DFT results

When VRb2CsSe4 (I-42m) is calculated with r2SCAN+rVV10, the theoretical least direct gap is 1.45 eV.
We ran HSE06 on Pt2CsSe3 (R-3m) and found that its theoretical least direct gap is 1.76 eV and its theoretical band gap with spin-orbit coupling is 1.59 eV.
When CuK2P4O12 (Cc) is calculated with HSE06, the theoretical least direct gap is 4.67 eV.
We ran r2SCAN+rVV10 on Mn(SCN)2·4H2O (P21/c) and found that its theoretical least direct gap is 3.08 eV.
When WMnSrBaO6 (F-43m) is calculated with HSE06, the theoretical least direct gap is 3.03 eV and the theoretical band gap with spin-orbit coupling is 3.00 eV.
We ran r²SCAN on Y3O3S (R-3) and found that its theoretical least direct gap is 1.30 eV.
We ran HSE06 on LiGaPO4F (P-1) and found that its theoretical least direct gap is 6.67 eV and its theoretical band gap with spin-orbit coupling is 6.67 eV.
When SrNa2Br2Cl2 (C2/m) is calculated with HSE06, the theoretical least direct gap is 5.38 eV and the theoretical band gap with spin-orbit coupling is 5.29 eV.